First-principles data

AMSET without the carriers' screening of phonons (r²SCAN's bands fitted to HSE06's, with spin-orbit coupling) run on Ag3CuIn4Te8 [P-4, no. 81] finished: AMSET electron drift mobility at room temperature = 1564 cm² V⁻¹ s⁻¹, maximum n-type power factor at room temperature (AMSET) = 5.7 μW/(cm K²), n-type Seebeck coefficient S (10¹⁹ cm⁻³, 300 K, AMSET) = -67 μV K⁻¹, maximum n-type thermoelectric figure of merit at room temperature for an assumed κL = 0.15, AMSET electron mobility along the second-best axis at room temperature = 1585 cm² V⁻¹ s⁻¹, polar optical phonon scattering rate of electrons in the pure crystal at room temperature = 12.1 per ps